Computed values

Task: estimate the r2SCAN meta-GGA result for intermetallic Zr2NiCu [Pm].
Answer: formation energy per atom -0.28 eV/atom

Task: estimate the Boltzmann equation in the hybrid HSE06 result for Be2PN3 [Cmc21] (temperature: 300).
Answer: directionally averaged HSE06 κ_L at 300 K 121.1 W/m-K, lattice contribution to the thermal conductivity at 300 K, minimized over direction (Boltzmann equation, HSE06 hybrid functional) 101.60 W/m-K, HSE06 Boltzmann-transport lattice thermal conductivity anisotropy (highest/lowest direction) at 300 K 1.41, HSE06-BTE average phonon linewidth normalized by frequency at 300 K 0.20 % and proportion of lattice thermal conductivity due to interband phonon tunnelling at 300 K (Boltzmann transport, HSE06) 0.00 %

Task: estimate the r2SCAN meta-GGA result for the ruthenium silicide RuSi2 [Cmce].
Answer: vibrational Helmholtz energy A_vib at 50 K 56 meV per atom, vibrational Helmholtz energy A_vib at 100 K 55 meV per atom, vibrational Helmholtz energy A_vib at 200 K 47 meV per atom, vibrational Helmholtz energy A_vib at 298 K 31 meV per atom, vibrational Helmholtz energy A_vib at 600 K -57 meV per atom and vibrational Helmholtz energy A_vib at 1000 K -231 meV per atom

Q: What does r2SCAN meta-GGA give for Cs6MgSc4TiS12(131) surface [P2/m]?
A: The valence band maximum below the vacuum level is 4.16 eV.

Task: estimate the HSEsol result for ordered W0.25Mo0.75S0.5Se1.5 [P-6m2].
Answer: calculated lowest direct bandgap 1.040 eV

Q: What does r2SCAN+rVV10 give for amorphous Si0.65Al0.21Y0.14OxNy (N/(N+O) = 0.23) (remark: a learned potential made the glass)?
A: The density is 3.158 g/cm3, the E-modulus is 118.557 GPa, the average cation coordination number is 4.403, the mean bond length is 1.839 Å and the formation energy is -2.654 eV/atom.

Task: estimate the r2SCAN meta-GGA result for Sr3Au4In2 [C2/m].
Answer: width of the hyperbolic region 0.00 eV and average interband dielectric loss factor ε″ over the 800–2500 nm band 33

Q: What does r2SCAN meta-GGA give for intermetallic Ti3NbIn2 [Cmmm]?
A: The modulus of elasticity in shear is 54 GPa and the E-modulus is 140 GPa.

Task: estimate the r2SCAN meta-GGA result for V6C2N [P-3m1].
Answer: ε″ (interband, 0.5 eV) 87, ε″ (interband, 0.75 eV) 59, ε″ (interband, 1 eV) 44, ε″ (interband, 1.25 eV) 37, ε″ (interband, 1.5 eV) 31 and ε″ (interband, 2 eV) 27

Q: What does r2SCAN meta-GGA give for intermetallic La5AgPb3 [P63/mcm]?
A: The net spin moment is 0.22 μB per atom.

Q: What does r2SCAN meta-GGA give for the calcium niobium fluoride CaNbF7 [P21/m]?
A: The m*_DOS (electrons) is 17 mₑ, the N_c at 300 K is 1.7e+21 cm⁻³, the energy separation to the next conduction band is 0.00 eV, the hole effective mass m_h* is 4.9 mₑ, the DOS effective mass m*_DOS (holes) is 5.6 mₑ and the effective valence band density of states (300 K) is 3.4e+20 cm⁻³.

Q: What does r2SCAN meta-GGA give for Prussian blue analogue CdPd(CN)6?
A: The electric field gradient (EFG) V_zz at cadmium nuclei is 0.00 ×10²¹ V/m², the electric field gradient (EFG) V_zz at palladium nuclei is 0.00 ×10²¹ V/m², the electric field gradient (EFG) V_zz at carbon nuclei is -4.13 ×10²¹ V/m², the EFG asymmetry parameter η at the C site is 0.00, the electric field gradient (EFG) V_zz at nitrogen nuclei is -6.17 ×10²¹ V/m² and the EFG asymmetry parameter η at the N site is 0.00.